formula	symmetry	system	functional	remark	result
Sr2ZnSbP	P21/m	Mn incorporated on the Zn sublattice	r2SCAN+rVV10 with HSE06 band edges	-	unpaired electrons (charge 0) 5; unpaired electrons (charge -1) 4
FrPtP	P21/c	-	r2SCAN+rVV10	-	absorption of a small sphere in water (400 to 700 nm) 18 μm²/μm³; absorption of a small sphere in water (700 to 1350 nm) 5.4 μm²/μm³
Sc3Hf2Pt2Au3Sn5	Imm2	temperature: 300, bands: hse06, carriers: holes, doping: 19	strained cells' stresses (r2SCAN)	-	longitudinal modulus, as AMSET was given it 198 GPa
CaBi2O4	Cm	-	DFT-r2SCAN	-	formation energy -1.76 eV per atom
Hf4O2AsTe	P-6m2	-	optB88-vdW	-	volume 16.6 Å³ per atom
VNi2Cu	P4/mmm	-	DFT-r2SCAN	-	resistivity times mean free path along worst axis 8.89 ×10⁻¹⁶ Ω m²; spin polarisation of current 2 %
Cd3Nb2O8	Cmce	-	DFT-HSE06	with a line 86% as strong at 279 cm⁻¹	frequency of the strongest Raman line in HSE06 865 cm⁻¹
Na3In3GeO8	R-3m	-	DFT-r2SCAN	-	electrons per atom (filled shells, In 5s) 0.6; band centre from the valence band top (filled shells, In 5s) -4.39 eV; electrons per atom (filled shells, In 5p) 0.7; band centre from the valence band top (filled shells, In 5p) -2.75 eV; electrons per atom (filled shells, Ge 4s) 0.7; band centre from the valence band top (filled shells, Ge 4s) -6.58 eV
Ba6S5Te	C2/m	-	SOGGA11-X	-	calculated widest gap near the Fermi level 4.566 eV; calculated gap between filled and empty levels 4.566 eV
Sc2Sn3N4	Pmm2	-	r2SCAN+rVV10	-	density 4.24 g/cm³; energy above competing phases 75 meV/atom; cohesive energy 5.16 eV/atom; states at Fermi level 0.09 per eV per atom
Li3DySb2	P-3m1	holes	DFT-HSE06	-	highest power factor over relaxation time (300 K) 3.7 ×10¹⁰ W/(m K² s); highest power factor over relaxation time (600 K) 13 ×10¹⁰ W/(m K² s); highest power factor over relaxation time (900 K) 28 ×10¹⁰ W/(m K² s)
Ba2HfTe2S2	I4/mmm	holes	HSE06+SOC	-	Seebeck coefficient at 900 K (doping 1e+18 per cm³) 9 μV/K; Seebeck coefficient at 900 K (doping 1e+19 per cm³) 333 μV/K; Seebeck coefficient at 900 K (doping 1e+20 per cm³) 200 μV/K; Seebeck coefficient at 900 K (doping 1e+21 per cm³) 84 μV/K
Mg4SSe2Te	C2/m	-	DFT-PBEsol	-	hole mass (harmonic mean over directions) 0.485 m_e; shear modulus (Hill average) 41.26 GPa; Young's modulus (Hill average) 100.9 GPa; Poisson's ratio (Hill average) 0.223; longitudinal speed of sound in a polycrystal 5.301 km/s
CaSiN2	I-42d	-	DFT-r2SCAN	-	largest Pockels coefficient 3.13 pm/V; largest n3r 31.8 pm/V; largest n3r over the permittivity along the field 1.81 pm/V
Sr3MoO6	P21/c	Nb incorporated on the Mo sublattice	r2SCAN with HSE06 band edges	-	classical barrier to nonradiative capture (electron capture at charge 0) 0.21 eV; emission peak if radiative (electron capture at charge 0) 0.91 eV
CsP5	Pmc21	-	r2SCAN+rVV10	-	gap slope with pressure -1.1 meV/GPa; calculated gap slope with log volume 0.03 eV; calculated least direct gap slope with log volume -0.39 eV; hydrostatic bulk modulus 23.2 GPa
Ag2Hg6BiSbO12	R-3	-	DFT-PBEsol	-	shear modulus (Hill average) 17.20 GPa; Young's modulus (Hill average) 46.67 GPa; highest zone-centre vibration of the computed cell 642.3 cm⁻¹; longitudinal speed of sound in a polycrystal 2.865 km/s
C5H8LiNO4	P1	holes	r2SCAN+SOC	The holes are so heavy that they may hop rather than move in bands, which the calculation assumes	Seebeck coefficient at 900 K (doping 1e+18 per cm³) 798 μV/K; Seebeck coefficient at 900 K (doping 1e+19 per cm³) 599 μV/K; Seebeck coefficient at 900 K (doping 1e+20 per cm³) 401 μV/K; Seebeck coefficient at 900 K (doping 1e+21 per cm³) 202 μV/K
ScNi5As	P4/mmm	-	DFT-r2SCAN	-	elastic constant (C11) 236 GPa; elastic constant (C12) 135 GPa; elastic constant (C13) 127 GPa; elastic constant (C33) 244 GPa; elastic constant (C44) 77.3 GPa; elastic constant (C66) 80.0 GPa
Ag3Te2	P-421m	-	r2SCAN+rVV10	metallic, and in good metals electrons carry most of the heat	bulk over shear modulus 5.22; longitudinal sound speed 2.88 km/s; transverse sound speed 1.13 km/s; mean sound speed 1.28 km/s; Debye temperature 129 K; minimum lattice thermal conductivity 0.33 W/(m K)
Rb2Sr2TeO6	C2/m	-	DFT-HSE06	-	calculated band gap 3.97 eV
Cs4SrPb3F12	Im-3m	-	DFT-r2SCAN	-	field gradient Vzz (Cs) 0.35 ×10²¹ V/m²; field gradient's asymmetry (Cs) 0.00; quadrupole coupling size (Cs) 0.029 MHz; highest NQR line (Cs) 0.006 MHz; field gradient Vzz (Sr) 0.00 ×10²¹ V/m²; field gradient Vzz (Pb) 2.18 ×10²¹ V/m²
Ga2S2Te	Cc	+3% uniaxial strain along [100], other dimensions held	DFT-r2SCAN	without LO-TO splitting	highest zone-center phonon 384 cm⁻¹
Sr2RuFeO6	C2/m	-	DFT-PBEsol	-	volume 11.5 Å³ per atom